DFT results

CdZnGeO$_4$ [Imma, orthorhombic], indium replacing zinc ($\mathrm{In_{Zn}}$), substituted fraction x = 1/4; GGA-PBEsol (remark: doubtful); ΔE$_{sub}$ 0.46 eV
tetragonal Fe$_2$B, arsenic replacing iron ($\mathrm{As_{Fe}}$), substituted fraction x = 1/16; r2SCAN+rVV10; ΔE$_{sub}$ 2.63 eV